Computed values

At the PET-MAD-S 1.6 (machine-learned potential) level, Lu<sub>2</sub>Se<sub>3</sub> [Immm] shows a unit cell volume (Z = 2) of 270.7 Å³.